First-principles data

monoclinic Sr₂LaRuO₆ (C2/m); DFT (r2SCAN); VB1–VB2 splitting in the spin channel of the VBM: 0.06 eV
rhombohedral Ba₄PaIr₃O₁₂ (R3̄m); DFT (r2SCAN); Ir–O nearest-neighbor distance: 2.01 angstrom; Pa–O nearest-neighbor distance: 2.15 angstrom; Ba–O nearest-neighbor distance: 2.75 angstrom
orthorhombic PtZr₆N₄ (Cmcm); DFT (r2SCAN); absorptive part of the interband relative permittivity at 0.5 eV: 86; absorptive part of the interband relative permittivity at 0.75 eV: 56; absorptive part of the interband relative permittivity at 1 eV: 36; absorptive part of the interband relative permittivity at 1.25 eV: 30; absorptive part of the interband relative permittivity at 1.5 eV: 22; absorptive part of the interband relative permittivity at 2 eV: 17
orthorhombic Gd₃BiO₄Cl₄ (Amm2); DFT (r2SCAN); Bader partial charge averaged over Gd sites: 2.15 e; Bader partial charge averaged over Bi sites: 1.94 e; Bader partial charge averaged over O sites: -1.32 e; Bader partial charge averaged over Cl sites: -0.78 e
rhombohedral Rb₃Ru₂O₆ (R3); DFT (r2SCAN); electron effective mass along the c axis: 23 m_e
VNi₂Ge, (010)-oriented film, approximately 8 Å thick, indexed in the unit cell of the ordered structure; hybrid DFT (HSE06); calculated E_g: 0.00 eV
CdZn3SeTe3 (R3m); BEEF-vdW; V/N: 30.3 Å3/atom
triclinic CuMnTe₃ (P1̄); DFT (r2SCAN); net spin moment: 0.61 μ_B/atom
hexagonal Hf₄GaAlN₂ (P6̄m2); DFT (r2SCAN); bulk modulus B: 169 GPa
1T-niobium ditelluride (P3̄m1), -1% axial strain in the [11̄00] direction; r2SCAN+D3(BJ); density of states N(E) averaged over approximately E_F ± 0.2 eV: 0.627 states/eV per atom; average Fermi velocity: 4.585 10⁵ m/s; energy difference ΔE with respect to the unstrained lattice: 0.776 meV/atom; uniaxial stress (tension positive): -0.956 GPa
orthorhombic ZnPt₂In (Pmm2); HISS; softest optical mode frequency at q = 0 (negative if unstable): 43.34 cm-1
monoclinic AgPH₂Se₂ (C2/m); r2SCAN+rVV10; m_h* (∥ b): 0.40 m_e; hole effective mass at 7 degrees from the crystallographic c direction: 1.2 m_e; hole eff. mass (7° from bc-plane normal): 7.5 m_e